Q: What does r²SCAN+rVV10 give for a self-trapped hole polaron in PbC₁₂N₄H₁₀Br₂ in P-1?
A: The EST is 0.34 eV, the energy level above the valence band maximum is 1.25 eV, the lattice deformation energy is 0.91 eV and the barrier height for site-to-site hopping is 0.30 eV.

Task: estimate the DFT (r2SCAN) result for a self-trapped hole polaron in PbTi₂O₆ in C2/m.
Answer: EST 0.36 eV, energy level above the valence band maximum 1.59 eV, lattice deformation energy 1.23 eV and barrier height for site-to-site hopping 0.23 eV

Task: estimate the r²SCAN+rVV10 result for a self-trapped hole polaron in Au(SeO₃)Cl in P-1.
Answer: EST 0.12 eV, energy level above the valence band maximum 0.57 eV, lattice deformation energy 0.45 eV and barrier height for site-to-site hopping 0.12 eV

Task: estimate the DFT (r2SCAN) result for a self-trapped hole polaron in BaSr₃F₈ in Pm-3m.
Answer: EST 1.59 eV, energy level above the valence band maximum 4.37 eV and lattice deformation energy 2.78 eV

Q: What does DFT (r2SCAN) give for an electron trapped by its own lattice distortion in defect chalcopyrite HgAl₂Se₄ (remark: no self-trapped carrier was found)?
A: The EST is 0.00 eV.

Task: estimate the DFT (r2SCAN) result for an electron trapped by its own lattice distortion in chalcopyrite BeSnAs₂ (remark: no self-trapped carrier was found).
Answer: EST 0.00 eV

Q: What does DFT (r2SCAN) give for a self-trapped hole polaron in β-ZnP₂ in P2₁/c (remark: no self-trapped carrier was found)?
A: The EST is 0.00 eV.

Q: What does DFT (r2SCAN) give for a self-trapped hole polaron in HoAl₃(BO₃)₄ in R32?
A: The EST is 1.00 eV, the energy level above the valence band maximum is 2.43 eV and the lattice deformation energy is 1.43 eV.

Task: estimate the DFT (r2SCAN) result for a self-trapped hole polaron in Y₂ScN₃ in P-3m1 (remark: no self-trapped carrier was found).
Answer: EST 0.00 eV

Task: estimate the DFT (r2SCAN) result for a self-trapped hole in Pb(OH)I in Pnma.
Answer: EST 0.36 eV, energy level above the valence band maximum 1.36 eV, lattice deformation energy 1.00 eV and barrier height for site-to-site hopping 0.11 eV

Q: What does DFT (r2SCAN) give for an electron trapped by its own lattice distortion in BaZrO₃ in R-3c (remark: no self-trapped carrier was found)?
A: The EST is 0.00 eV.

Task: estimate the r²SCAN+rVV10 result for a self-trapped hole polaron in HgCd₂S₃ in Cc (remark: no self-trapped carrier was found).
Answer: EST 0.00 eV

Q: What does DFT (r2SCAN) give for an electron trapped by its own lattice distortion in ScIn(BO₃)₂ in R-3?
A: The EST is 0.59 eV, the level depth from the CBM (E_CBM − E) is 2.07 eV, the lattice deformation energy is 1.48 eV and the barrier height for site-to-site hopping is 0.42 eV.

Q: What does DFT (r2SCAN) give for a self-trapped hole polaron in Sr₄O(SeO₃)Se₂ in Pm?
A: The EST is 0.35 eV, the energy level above the valence band maximum is 1.18 eV and the lattice deformation energy is 0.83 eV.

Task: estimate the r²SCAN+rVV10 result for a self-trapped electron in AgCd2AlTe4 in I-42m (remark: no self-trapped carrier was found).
Answer: EST 0.00 eV

Task: estimate the DFT (r2SCAN) result for an electron trapped by its own lattice distortion in rhombohedral CuScO₂ (remark: no self-trapped carrier was found).
Answer: EST 0.00 eV

Task: estimate the r²SCAN+rVV10 result for an electron trapped by its own lattice distortion in Mg₂CdTe₃ in Cc (remark: no self-trapped carrier was found).
Answer: EST 0.00 eV

Q: What does DFT (r2SCAN) give for a self-trapped electron in beta-Ga2Se3 in Cc (remark: no self-trapped carrier was found)?
A: The EST is 0.00 eV.

Q: What does DFT (r2SCAN) give for a self-trapped hole polaron in Mg₃Nb₂O₈ in Cmce?
A: The EST is 0.57 eV, the energy level above the valence band maximum is 1.71 eV and the lattice deformation energy is 1.14 eV.

Task: estimate the DFT (r2SCAN) result for a self-trapped hole in FePS in P21/c (remark: no self-trapped carrier was found).
Answer: EST 0.00 eV

Task: estimate the DFT (r2SCAN) result for a self-trapped electron in BaWTeO5F2 in P21/c.
Answer: EST 0.92 eV, level depth from the CBM (E_CBM − E) 2.14 eV, lattice deformation energy 1.22 eV and barrier height for site-to-site hopping 0.49 eV

Q: What does r²SCAN+rVV10 give for a self-trapped electron in HgCdS2 in Pmn21 (remark: no self-trapped carrier was found)?
A: The EST is 0.00 eV.

Task: estimate the DFT (r2SCAN) result for a self-trapped hole in Sr2MgGe2O7 in P-421m.
Answer: EST 1.09 eV, energy level above the valence band maximum 2.46 eV, lattice deformation energy 1.37 eV and barrier height for site-to-site hopping 0.53 eV

Q: What does r²SCAN+rVV10 give for a self-trapped hole polaron in BaMg₂Bi₂ in P-3m1 (remark: no self-trapped carrier was found)?
A: The EST is 0.00 eV.

Task: estimate the DFT (r2SCAN) result for a self-trapped hole polaron in BiRhS in P2₁3 (remark: no self-trapped carrier was found).
Answer: EST 0.00 eV

Task: estimate the r²SCAN+rVV10 result for a self-trapped hole polaron in InAsS₄ in I-4.
Answer: EST 0.03 eV, energy level above the valence band maximum 0.52 eV and lattice deformation energy 0.49 eV

Task: estimate the DFT (r2SCAN) result for a self-trapped hole polaron in CuGaSeS in I2₁2₁2₁ (remark: no self-trapped carrier was found).
Answer: EST 0.00 eV

Task: estimate the r²SCAN+rVV10 result for a self-trapped electron in Ag2GaAlSe4 in I-4 (remark: no self-trapped carrier was found).
Answer: EST 0.00 eV

Q: What does r²SCAN+rVV10 give for an electron trapped by its own lattice distortion in PtO₂ in P6₃mc (remark: no self-trapped carrier was found)?
A: The EST is 0.00 eV.

Q: What does DFT (r2SCAN) give for an electron trapped by its own lattice distortion in CdZnS₂ in Pmc2₁ (remark: no self-trapped carrier was found)?
A: The EST is 0.00 eV.

Task: estimate the DFT (r2SCAN) result for a self-trapped hole polaron in Sr₃Ga₂O₆ in I4/mmm.
Answer: EST 0.24 eV, energy level above the valence band maximum 0.82 eV and lattice deformation energy 0.58 eV

Q: What does DFT (r2SCAN) give for an electron trapped by its own lattice distortion in In₃AlN₄ in Cm (remark: no self-trapped carrier was found)?
A: The EST is 0.00 eV.